[TPSS] ZnHgMgTe₃ (space group Imm2, orthorhombic), [010], [001] shear strain component = +3.6%: CBM effective mass = 0.08 m₀
[r2SCAN+rVV10] Na3Pm2BiSe6 (space group C2/m): CBM effective mass = 0.74 m₀
[HSE] Ga2B3P5 (space group Imm2): CBM effective mass = 0.31 m₀
[HSE] Ra₂NaO₆Br (space group Fm3̄m, cubic): CBM effective mass = 0.47 m₀
[GGA-PBEsol] HgSn₂C₃N₆ (space group C2/m, monoclinic): CBM effective mass = 0.55 m₀
[r2SCAN+rVV10] Ag₂CsSbSe₄ (space group I222, orthorhombic): CBM effective mass = 0.72 m₀
[r²SCAN] ScTl₂RbF₆ (space group P2₁/c, monoclinic): CBM effective mass = 0.58 m₀
[r2SCAN+rVV10] C₁₄H₉Cu₂N₅S₂ (space group P2₁, monoclinic): CBM effective mass = 4.30 m₀
[SCAN+rVV10] ZrBi₂SrO₆ (space group R3̄, rhombohedral): CBM effective mass = 0.68 m₀
[r²SCAN] BeBaS₂ (space group Ama2, orthorhombic): CBM effective mass = 1.30 m₀
[HSE] In₂Ge₂S₇ (space group C2/m, monoclinic) (remark: doubtful: it relaxed to a cell whose proportions differ from the given one's by over 8%): CBM effective mass = 0.14 m₀
[r2SCAN+U] Ca3Cr2(SeO3)6 (space group R-3c): CBM effective mass = 7.60 m₀
[LMBJ] Al₂BaS₄ (space group I422, tetragonal) (remark: doubtful): CBM effective mass = 0.65 m₀
[r2SCAN+rVV10] Ca3SnCl8 (space group R-3m): CBM effective mass = 1.60 m₀
[r²SCAN] Na₃B₃O₇H₂ (space group Pnma, orthorhombic): CBM effective mass = 0.58 m₀
[r²SCAN] Cu₂BiO₄ (space group I4₁/a, tetragonal): CBM effective mass = 1.40 m₀
[r²SCAN] V₂Te₂O₉ (space group P2₁/c, monoclinic): CBM effective mass = 3.20 m₀
[r2SCAN+rVV10] SrCa2PbSe4 (space group P2/m): CBM effective mass = 0.41 m₀
[r2SCAN+U] CoRb₃O₄ (space group Imm2, orthorhombic): CBM effective mass = 5.30 m₀
[r2SCAN+U] RhPdCo₂O₆ (space group R3, rhombohedral): CBM effective mass = 3.20 m₀
[r2SCAN+rVV10] Sc₂Cs₂TeSe₃ (space group P3m1, trigonal): CBM effective mass = 0.66 m₀
[r2SCAN+U+rVV10] MoKCs₂Br₆ (space group Fm3̄m, cubic): CBM effective mass = 1.00 m₀
[r2SCAN+U+rVV10] MnMg₃Cl₈ (space group R3̄m, rhombohedral): CBM effective mass = 6.20 m₀
[r2SCAN-L] Al₄InP₄Sb (space group R3m, rhombohedral), +3% biaxial strain parallel to (0001) (remark: doubtful): CBM effective mass = 0.40 m₀